Simulation summary

r²SCAN+rVV10 predicts that AcEuCl₄ [C2/c, monoclinic] has a states at Fermi level with spin-orbit coupling of 0.10 per eV per atom.
r2SCAN predicts that MnPt8Cu2 [C2/m] has a states at Fermi level with spin-orbit coupling of 0.86 per eV per atom and a cohesive energy with spin-orbit coupling of 4.97 eV/atom.
r2SCAN predicts that In₂AgIrBa [P4/mmm, tetragonal] has a states at Fermi level with spin-orbit coupling of 0.32 per eV per atom.
r2SCAN predicts that PdIrLaAs₂ [P4/nmm, tetragonal] has a states at Fermi level with spin-orbit coupling of 0.39 per eV per atom.
r2SCAN gives SnInRhBa [R3m, rhombohedral] a states at Fermi level with spin-orbit coupling of 0.60 per eV per atom.
r2SCAN predicts that Sc6BiAs2S3 [C2/m] has a states at Fermi level with spin-orbit coupling of 0.40 per eV per atom.
r2SCAN predicts that W₄Hf₉As [P6₃/mmc, hexagonal] has a states at Fermi level with spin-orbit coupling of 0.56 per eV per atom.
r2SCAN predicts that Au₂CuTa [P4mm, tetragonal] has a states at Fermi level with spin-orbit coupling of 0.60 per eV per atom.
r2SCAN predicts that Ga₃Pt₂Sc₂Ge [Cm, monoclinic] has a states at Fermi level with spin-orbit coupling of 0.24 per eV per atom.
r2SCAN gives Sn₄InAg₁₅ [P4/mmm, tetragonal] a states at Fermi level with spin-orbit coupling of 0.31 per eV per atom.
r²SCAN+rVV10 gives SrSb₂ [Pnma, orthorhombic] a states at Fermi level with spin-orbit coupling of 0.13 per eV per atom.
r2SCAN predicts that Ir₂WTa [Pmma, orthorhombic] has a states at Fermi level with spin-orbit coupling of 0.57 per eV per atom and a cohesive energy with spin-orbit coupling of 7.46 eV/atom.
r2SCAN predicts that Pt₃NiGe₂ [Ibam, orthorhombic] has a states at Fermi level with spin-orbit coupling of 0.18 per eV per atom.
r2SCAN predicts that InPt₈Sr₃ [R3m, rhombohedral] has a states at Fermi level with spin-orbit coupling of 0.39 per eV per atom.
r2SCAN predicts that Ag₅Pt₃ [R3̄m, rhombohedral] has a states at Fermi level with spin-orbit coupling of 0.42 per eV per atom.
r²SCAN+rVV10 predicts that PtPdLa₂Sb₂ [P3m1, trigonal] has a states at Fermi level with spin-orbit coupling of 0.17 per eV per atom.